Computed values

## L12 TaRh3 (Pm-3m)
DFT-r2SCAN results
E above hull: 0.0 meV/atom
energy of cohesion: 6.72 eV atom⁻¹
Fermi-level density of states: 0.47 per eV per atom
bare linear specific-heat coefficient γb: 4.40 mJ/(mol K²)
density: 14.1 g cm⁻³
E_form (SOC): -0.649 eV atom⁻¹

## Ag3Zn4Al4 (P-1)
DFT-r2SCAN results
E above hull: 59 meV/atom
energy of cohesion: 2.60 eV atom⁻¹
Fermi-level density of states: 0.29 per eV per atom
bare linear specific-heat coefficient γb: 7.4 mJ/(mol K²)
density: 6.64 g cm⁻³

## Ba4AgBi8 (Pmm2)
r2SCAN+rVV10 results
E above hull: 44 meV/atom
energy of cohesion: 3.21 eV atom⁻¹
Fermi-level density of states: 0.30 per eV per atom
bare linear specific-heat coefficient γb: 9.2 mJ/(mol K²)
density: 8.44 g cm⁻³
E_form (SOC): -0.723 eV atom⁻¹

## BaIr2Sn2 (P4/nmm)
DFT-r2SCAN results
E above hull: 14 meV/atom
energy of cohesion: 5.04 eV atom⁻¹
Fermi-level density of states: 0.53 per eV per atom
bare linear specific-heat coefficient γb: 6.20 mJ/(mol K²)
density: 10.83 g cm⁻³
E_form (SOC): -0.465 eV atom⁻¹

## LaPt3Si (P4mm)
DFT-r2SCAN results
E above hull: 0.0 meV/atom
energy of cohesion: 6.30 eV atom⁻¹
Fermi-level density of states: 0.62 per eV per atom
bare linear specific-heat coefficient γb: 7.35 mJ/(mol K²)
density: 13.33 g cm⁻³
E_form (SOC): -1.141 eV atom⁻¹
experiment: Sommerfeld coefficient = 11 mJ/(mol K²) (normal state, specific heat)

## Mg2ZrPd2 (Cmmm)
DFT-r2SCAN results
E above hull: 101 meV/atom
energy of cohesion: 3.96 eV atom⁻¹
Fermi-level density of states: 0.68 per eV per atom
bare linear specific-heat coefficient γb: 8.05 mJ/(mol K²)
density: 6.16 g cm⁻³

## La4Ni2Pd (Cc)
DFT-r2SCAN results
E above hull: 37 meV/atom
energy of cohesion: 4.53 eV atom⁻¹
Fermi-level density of states: 0.78 per eV per atom
bare linear specific-heat coefficient γb: 12.81 mJ/(mol K²)
density: 7.22 g cm⁻³

## Ca2Pd3Ga5 (Ibam)
DFT-r2SCAN results
E above hull: 0.0 meV/atom
energy of cohesion: 3.78 eV atom⁻¹
Fermi-level density of states: 0.38 per eV per atom
bare linear specific-heat coefficient γb: 8.9 mJ/(mol K²)
density: 6.65 g cm⁻³